At the DFT (r2SCAN) level, La2ScInO6 [P21/c] (at 300 K) shows a lattice thermal conductivity κL of 4.1 W m⁻¹ K⁻¹, a monoisotopic lattice thermal conductivity of 4.1 W m⁻¹ K⁻¹, a phonon thermal conductivity for a grain size of 100 nm of 2.7 W m⁻¹ K⁻¹, a thermal diffusivity due to phonons of 1.6 mm²/s, a volumetric heat capacity at constant volume of 2.49 MJ/(m³ K) and a mode-heat-capacity-weighted average anharmonic linewidth as a percentage of frequency of 2.7. According to r2SCAN+rVV10 with HSE06 band edges, a Se vacancy defect (VSe) in Mg3Se2Te [Cc, #9] (4a (0.39, 0.25, 0.63)) (remark: further charges may be stable) has a charge-state transition level (2+/0) referenced to the VBM of 1.58 eV, a charge-state transition level (2+/0) under the CBM of 1.66 eV, a charge-state transition level (0/1-) referenced to the VBM of 3.08 eV and a charge-state transition level (0/1-) under the CBM of 0.17 eV. At the r2SCAN + spin-orbit coupling level, negative charge carriers (e⁻) in Cd4NaP3 [R-3m, #166] (remark: The undoped crystal's own electrons and holes change the coefficient by 10 μV/K or more up to 10¹⁸ per cm³ at 600 K and up to 10¹⁸ at 900 K, and the second set's often at heavier doping and lower temperature too. Those values hang on the gap, and on giving electrons and holes the same relaxation time. r2SCAN usually makes a gap too narrow. HSE06 gives these bands a gap of 0.65 eV) shows a peak τ-scaled power factor σS²/τ at 300 K under the constraint abs(S) ≥ 100 μV K⁻¹ of 1.2 ×10¹⁰ W/(m K² s). According to r2SCAN+rVV10, P-4m2 Si3Ge(110) [diamond structure (100)] on P42/nmc Zn3P2(001) has a work per unit area to separate the interface into two free surfaces of 1.51 J/m², a minimum interfacial distance of 2.21 angstrom and an interfacial dipole shift of 0.06 eV. According to DFT (r2SCAN), Cs3F9KPb2 [P-3m1, #164] has an atomic volume of 22 A^3/atom. At the DFT (r2SCAN) level, the (110) surface plane of O4SnTi [I4_1md, #109] (terminated by 2 O, with TiSn beneath) shows a calculated Eg(surface) of 2.20 eV. According to DFT (r2SCAN), κ-Ga2O3 [Pna21] has a maximum thickness-extensional electromechanical coupling k_t² of 2.0 %, a maximum longitudinal piezoelectric strain coefficient of 7.1 pC/N, a largest e33 over all crystal orientations of 0.95 C/m2, a highest e31,f of a substrate-clamped film of 0.85 C/m2, a maximum longitudinal piezoelectric voltage coefficient of 42.5 mV m/N and a max. harvester FoM e31,f²/ε of 4.5 GPa. According to r2SCAN+rVV10, amorphous In68Si26Al6 oxide (remark: a learned potential made the glass; this method failed its lab check; its conductivities tend to be low) has a kAF (T = 300 K) of 0.665 W m⁻¹ K⁻¹ and a thermal diffusivity (300 K) of 0.287 mm²/s. According to PET-OMat-S (machine-learned potential), CrCsS2 [Immm, #71] (remark: doubtful: it relaxed to a cell whose proportions differ from the given one's by over 8%; without LO-TO splitting) has a highest Γ-point phonon frequency of 452 cm-1. At the DFT (r2SCAN) level, a neutral H interstitial (H_i) in CuIO6Sr [P312, #149] (pure-element reservoirs, 27-atom supercell) (remark: doubtful: two programs disagree under PBEsol) shows a ΔEf of -0.8 eV. According to r2SCAN+rVV10 with HSE06 band edges, a bilayer with MoSi2N4 on top of In2Se3-tet (remark: this method failed a lab check: barrier for holes) has a hole barrier from the bottom layer into the top layer of 0.499 eV. At the DFT (r2SCAN) level, Fr4KF5 [I4/m] shows a hole effective mass mh* in the (001) plane of 13 m0 and a c-axis hole mass mh,c of 0.97 m0.